Computed values

Rb2TlBaBr5 in Cmc21 | r²SCAN+rVV10 | n(Rb 4p) per atom summed over filled states: 6.0 | occupied Rb 4p band centre relative to the VBM: -10.29 eV | n(Tl 6s) per atom summed over filled states: 2.0 | occupied Tl 6s band centre relative to the VBM: -3.89 eV | n(Tl 6p) per atom summed over filled states: 0.9 | n(Ba 5p) per atom summed over filled states: 6.0